Calculated properties

PBE predicts that BiCdK (space group P4/nmm, no. 129) has a ρ of 5.67 g/cm³, a ΔE vs. competing phases of 5 meV/atom, an E$_{coh}$ of 1.72 eV/atom and an electronic density of states at the Fermi level N(E$_F$) of 0.13 per eV per atom. r2SCAN gives Sc$_2$KAsS$_2$ (space group P$\bar{3}$m1, no. 164) a net magnetic moment μ of 0.00 μB per atom.